Simulation summary

With DFT (r2SCAN), we obtain for tin-119 Mössbauer spectra of Ga3SnSr2 (Fmmm, no. 69) a Sn isomer shift relative to CaSnO3 or SnO2 of 1.78 mm/s, a ΔE_Q(Sn) of 0.65 mm/s, an EFG V_zz (Sn) of -7.78 ×10²¹ V/m² and a η_Q(Sn) of 0.10.

Calculations on the 119Sn Mössbauer spectrum of Y2SnAs (R-3m) with r2SCAN+rVV10 yield a Sn isomer shift relative to CaSnO3 or SnO2 of 2.12 mm/s, a ΔE_Q(Sn) of 2.22 mm/s, an EFG V_zz (Sn) of -26.8 ×10²¹ V/m² and a η_Q(Sn) of 0.00.